First-principles data

[HSE06+D3(BJ)] MgSnO₂ (I4mm): unit cell volume (8 atoms) = 130.6 Å³, volume per atom = 16.32 Å³
[r2SCAN+rVV10] CaScGe (P4/nmm): conventional cell volume (6 atoms) = 147.7 Å³
[BLYP] Gd₂CuO₄ (I4/mmm): cell volume = 190.0 Å³, number of formula units Z = 2, volume per atom = 13.57 Å³
[DFT (PBEsol)] tetragonal SrTiO3 (I4/mcm): unit-cell volume (20 atoms) = 236.1 Å³
[PET-OMat-S (machine-learned potential)] RbBeBr3 (Cmc21): unit cell volume = 698.0 Å³, number of atoms in the cell = 20, volume per atom = 34.90 Å³
[DFT (PBEsol)] In₃GaP₄ (I4̄3m): conventional cell volume = 308.7 Å³, number of formula units Z = 2
[r2SCAN meta-GGA] Ba8Ag2Al (Cm): volume of the unit cell = 1109 Å³, number of atoms in the cell = 22
[DFT-LDA] Mg4ZnS4Se (R3m): unit cell volume (hexagonal axes) = 667.6 Å³, number of formula units Z = 3, volume per atom = 22.25 Å³
[PET-MAD-S 1.6 (machine-learned potential)] ZrTiSe₄ (R3̄m): unit cell volume (hexagonal axes) = 379.7 Å³, number of formula units Z = 3
[r2SCAN meta-GGA] Li2GeTe3 (Imm2): volume of the unit cell = 364.8 Å³, number of formula units Z = 2
[DFT (PBE)] SnGeTe2 (P4/mmm): unit cell volume (4 atoms) = 122.6 Å³
[r2SCAN meta-GGA] Sc₃Mg₂Ni₃ (P6₃/mcm): volume of the conventional unit cell (Z = 2) = 275.5 Å³